Simulation summary

| Formula | Symmetry | Method | Result |
|---|---|---|---|
| ZrIn3 | I4/mmm | r²SCAN | plasma energy 4.12 eV; Fermi-surface rms average of vF 7.19 ×10⁵ m/s; ρ0λ product 22.5 ×10⁻¹⁶ Ω m²; ħω_p,min 2.95 eV; ωp,max 4.60 eV; resistivity × MFP along the best axis 18.4 ×10⁻¹⁶ Ω m² |
| AgCuIn2Sn2S8 | Imm2 | r²SCAN | frequency of the strongest Raman-active phonon 330 cm⁻¹; integrated intensity of the strongest Raman line as a percentage of the total 18; Raman efficiency of the strongest peak 6100 ×10⁻⁹ per cm per sr; Raman scattering efficiency integrated over the whole spectrum 34000 ×10⁻⁹ per cm per sr; mean optical dielectric constant 8.22 |
| MgCd4Zn3S8 | P3m1 | DD-r2SCANH | calculated band-gap energy 2.80 eV |
| AlAs0.75Sb0.25/GaAs0.1875Sb0.8125 on InP(001) | - | HSE06 + SOC | electron barrier from AlAs0.75Sb0.25 into GaAs0.1875Sb0.8125 0.037 eV; hole barrier from AlAs0.75Sb0.25 into GaAs0.1875Sb0.8125 -0.907 eV; calculated Eg(AlAs0.75Sb0.25) 1.500 eV; calculated Eg(GaAs0.1875Sb0.8125) 0.630 eV |